DFT results

derived from Berry phases for the Born charges (r²SCAN+U) gives tetragonal perovskite PbVO3 a largest principal Born effective charge of V of 4.20 e.